DFT results

TaNi14Al in P4/mmm | r²SCAN | energy above hull (E_hull): 49 meV/atom | E_coh per atom: 4.95 eV/atom | N(EF): 1.02 per eV per atom | γ_band: 38.4 mJ/(mol K²) | volumetric mass density: 9.69 g/cm^3 | spin-orbit-corrected formation energy per atom: -0.159 eV/atom
TiNb8 in I4/mmm | r²SCAN | energy above hull (E_hull): 17 meV/atom | E_coh per atom: 6.22 eV/atom | N(EF): 1.52 per eV per atom | γ_band: 32.22 mJ/(mol K²) | volumetric mass density: 8.15 g/cm^3
Rh2NiGe in Fm-3m | r²SCAN | energy above hull (E_hull): 28 meV/atom | E_coh per atom: 5.18 eV/atom | N(EF): 0.54 per eV per atom | γ_band: 5.12 mJ/(mol K²) | volumetric mass density: 10.75 g/cm^3
Pd8GaGe2 in C2/m | r²SCAN | energy above hull (E_hull): 29 meV/atom | E_coh per atom: 4.41 eV/atom | N(EF): 0.40 per eV per atom | γ_band: 10.3 mJ/(mol K²) | volumetric mass density: 10.69 g/cm^3
ScZr2Ga6 in P6/mmm | r²SCAN | energy above hull (E_hull): 61 meV/atom | E_coh per atom: 4.18 eV/atom | N(EF): 0.34 per eV per atom | γ_band: 7.29 mJ/(mol K²) | volumetric mass density: 6.68 g/cm^3
Sc3FeIn3Ge2 in P-62m, (10-10) surface, 6.1 Å thick layer | PBEsol+DMFT | electronic specific heat coefficient: 92.79 mJ/(mol K²)
La2ScAg3 in P4/mmm | r²SCAN | energy above hull (E_hull): 31 meV/atom | E_coh per atom: 3.65 eV/atom | N(EF): 0.92 per eV per atom | γ_band: 13.08 mJ/(mol K²) | volumetric mass density: 7.21 g/cm^3
BiIn2TaO8 in Cmmm | r²SCAN | vibrational contribution to the entropy at 50 K: 20 J/(mol K) | vibrational contribution to the entropy at 100 K: 70 J/(mol K) | vibrational contribution to the entropy at 200 K: 170 J/(mol K) | vibrational contribution to the entropy at 298 K: 256 J/(mol K) | vibrational contribution to the entropy at 600 K: 438 J/(mol K) | vibrational contribution to the entropy at 1000 K: 584 J/(mol K)